crystal	symmetry	case	theory	remark	result
Heusler HoAg₂In	-	-	r2SCAN	-	energy above hull 0.0 meV/atom; states at Fermi level 0.33 per eV per atom; unenhanced Sommerfeld coefficient 3.08 mJ/(mol K²); density 9.97 g/cm³
La2Ni8SiGe	Immm	-	PBEsol+DMFT	-	electronic heat capacity coefficient γ 27.85 mJ/(mol K²)
tetragonal ErTiSi	No. 129	-	r2SCAN+DMFT at 600 K with a fixed double counting	4f levels left out	magnetic ions' share of the states at the poorer edge of the gap by DMFT, taken as 0 if there is no gap or a wide band sets it 0.00 %; electronic heat capacity coefficient by DMFT 8.31 mJ/(mol K²)
orthorhombic Sc₂Mg₃In	No. 69	-	r2SCAN	-	energy above hull 58 meV/atom; cohesive energy 2.78 eV/atom; states at Fermi level 0.69 per eV per atom; unenhanced Sommerfeld coefficient 9.78 mJ/(mol K²); density 3.37 g/cm³
tetragonal Ca₂YZn	No. 99	-	r2SCAN	-	energy above hull 60 meV/atom; cohesive energy 2.57 eV/atom; states at Fermi level 0.60 per eV per atom; unenhanced Sommerfeld coefficient 5.64 mJ/(mol K²); density 3.07 g/cm³
hexagonal ScFe₆Sn₆	No. 191	-	r2SCAN	-	isochoric heat capacity (50 K) 91 J/(mol K); isochoric heat capacity (100 K) 212 J/(mol K); isochoric heat capacity (200 K) 289 J/(mol K); isochoric heat capacity (298 K) 307 J/(mol K); isochoric heat capacity (600 K) 320 J/(mol K); isochoric heat capacity (1000 K) 322 J/(mol K)
ZrIn2	I41/amd	-	r2SCAN	-	isochoric heat capacity (50 K) 30.6 J/(mol K); isochoric heat capacity (100 K) 57.0 J/(mol K); isochoric heat capacity (200 K) 69.6 J/(mol K); isochoric heat capacity (298 K) 72.3 J/(mol K); isochoric heat capacity (600 K) 74.1 J/(mol K); isochoric heat capacity (1000 K) 74.7 J/(mol K)
(100) tetragonal CaCo₂Si₂ surface	No. 139	9.6 Å thin film	PBEsol+DMFT	-	electronic heat capacity coefficient γ 11.585 mJ/(mol K²)
orthorhombic Hf₂PdSi₂	No. 71	-	r2SCAN	-	energy above hull 47 meV/atom; cohesive energy 6.12 eV/atom; states at Fermi level 0.47 per eV per atom; unenhanced Sommerfeld coefficient 5.55 mJ/(mol K²); density 10.47 g/cm³; formation energy with spin-orbit coupling -0.882 eV/atom
orthorhombic distrontium cuprate (Sr₂CuO₃)	No. 71	-	r2SCAN	-	lowest optical phonon at the zone centre (negative if imaginary) 120.0 cm⁻¹; mean linear thermal expansion coefficient at 300 K 11.70 10⁻⁶/K; mean Grüneisen parameter at 300 K 1.506; heat capacity at constant pressure at 300 K 131.70 J/(mol K); entropy at 298.15 K 146.58 J/(mol K)
AcRh2Si	Cmcm	-	r2SCAN	-	energy above hull 0.0 meV/atom; cohesive energy 5.77 eV/atom; states at Fermi level 0.43 per eV per atom; unenhanced Sommerfeld coefficient 4.08 mJ/(mol K²); density 9.67 g/cm³; formation energy with spin-orbit coupling -1.011 eV/atom
cubic Mg₃Ti₂Al₁₈	No. 227	-	r2SCAN	-	heat capacity at constant pressure at 300 K 531 J/(mol K); specific heat at 300 K 0.812 J/(g K); electrons part of heat capacity 5 J/(mol K)
hexagonal LaPdAs	No. 194	-	r2SCAN	-	energy above hull 0.0 meV/atom; cohesive energy 5.03 eV/atom; states at Fermi level 0.11 per eV per atom; unenhanced Sommerfeld coefficient 0.81 mJ/(mol K²); density 7.90 g/cm³
tetragonal PtIn₅	No. 140	-	r2SCAN	-	energy above hull 39 meV/atom; cohesive energy 3.22 eV/atom; states at Fermi level 0.18 per eV per atom; unenhanced Sommerfeld coefficient 2.58 mJ/(mol K²); density 9.20 g/cm³; formation energy with spin-orbit coupling -0.262 eV/atom
orthorhombic La₃MgO	No. 47	-	r2SCAN+rVV10	-	energy above hull 96 meV/atom; cohesive energy 4.71 eV/atom; states at Fermi level 0.88 per eV per atom; unenhanced Sommerfeld coefficient 10.40 mJ/(mol K²); density 5.61 g/cm³
cubic VWCr₂	No. 216	-	r2SCAN	-	energy above hull 141 meV/atom; cohesive energy 4.80 eV/atom; states at Fermi level 0.78 per eV per atom; unenhanced Sommerfeld coefficient 7.36 mJ/(mol K²); density 10.5 g/cm³; formation energy with spin-orbit coupling 0.107 eV/atom